{"formula": "YPdSn", "sg": "Pnma", "case": "(201)-oriented surface", "xc": "r2SCAN", "E_vac − E_F [eV]": 3.61}